Simulation summary

rhombohedral ordered SnS0.5Se0.5 (space group R-3m, rhombohedral); DFT-PBEsol; unit cell volume (hexagonal axes): 299.8 Å³; number of atoms in the cell: 12
ScTc (space group Pm-3m); DFT (r2SCAN); unit cell volume (Z = 1): 34.28 Å³
orthorhombic Li2TiTa (space group Pmm2, orthorhombic); SevenNet-l3i5 (machine-learned potential); unit cell volume (4 atoms): 69.32 Å³; volume per atom: 17.33 Å³
triclinic Bi3Ni2MnO3(PO4)3 (space group P-1, triclinic); r²SCAN+U; unit cell volume: 604.8 Å³; number of formula units Z: 2
Bi2Al4O9 (space group Pbam); DFT (r2SCAN); unit cell volume (Z = 2): 357.9 Å³
orthorhombic lithium cobalt orthosilicate (Li2CoSiO4) (space group Pmn21, orthorhombic); r²SCAN+U; unit cell volume: 162.2 Å³; number of formula units Z: 2
Ti6Hg2B (space group P-3m1); DFT (r2SCAN); unit cell volume (9 atoms): 150.8 Å³; volume per atom: 16.75 Å³
rhombohedral GeBiSbTe4 (space group R3m, rhombohedral); rVV10; unit cell volume (hexagonal axes): 701.8 Å³; number of atoms in the cell: 21; volume per atom: 33.42 Å³
orthorhombic Ni3B4 (space group Immm, orthorhombic); DFT-PBE; unit cell volume: 111.6 Å³; number of formula units Z: 2
hexagonal Na3Be4As4 (space group P-6m2, hexagonal); DFT-PBE; unit cell volume: 228.9 Å³; number of atoms in the cell: 11
rhombohedral HgCdSTe (space group R3m, rhombohedral); vdW-DF2; unit cell volume (hexagonal axes): 414.4 Å³; number of formula units Z: 3; volume per atom: 34.53 Å³
tetragonal Cr2Ge (space group I4/mmm, tetragonal); DFT (r2SCAN); unit cell volume (Z = 2): 89.76 Å³
trigonal NbAlN2 (space group P-3m1, trigonal); DFT-PBE; unit cell volume (Z = 1): 39.18 Å³; volume per atom: 9.796 Å³
hexagonal molybdenum monoarsenide (MoAs) (space group P63/mmc, hexagonal); DFT (r2SCAN); unit cell volume (Z = 4): 129.3 Å³
hexagonal close-packed yttrium; DFT (LDA); unit cell volume: 59.79 Å³; number of atoms in the cell: 2; volume per atom: 29.90 Å³
Bi7VSb24S48 (space group Cm); r²SCAN+rVV10; unit cell volume: 3968 Å³; number of atoms in the cell: 160
rhombohedral barium titanium oxide (space group R3m, rhombohedral); DFT (LDA); unit cell volume (hexagonal axes): 185.9 Å³; number of formula units Z: 3
triclinic Fe3Al2Si3 (space group P-1, triclinic); DFT-PBEsol; unit cell volume (16 atoms): 191.2 Å³; volume per atom: 11.95 Å³
tetragonal Pb2ZrSnO6 (space group P4/mmm, tetragonal); SevenNet-0 (machine-learned potential); unit cell volume: 144.8 Å³; number of formula units Z: 1
tetragonal Pb2BiNbO6 (space group P4/mmm, tetragonal); SevenNet-l3i5 (machine-learned potential); unit cell volume (Z = 1): 156.0 Å³
trigonal Sn2S2SeTe (space group P3m1, trigonal); PBE+D3(BJ); unit cell volume: 148.3 Å³; number of atoms in the cell: 6
orthorhombic KLiBr2 (space group Cmcm, orthorhombic); DFT-PBEsol; unit cell volume: 461.4 Å³; number of formula units Z: 4; volume per atom: 28.84 Å³
BaCaWO3F4 (space group Cc); DFT-PBEsol; unit cell volume (40 atoms): 580.5 Å³
monoclinic BiSbSeTe2 (space group C2/m, monoclinic); MACE-MPA-0+D3(BJ) (machine-learned potential); unit cell volume: 622.3 Å³; number of atoms in the cell: 20; volume per atom: 31.12 Å³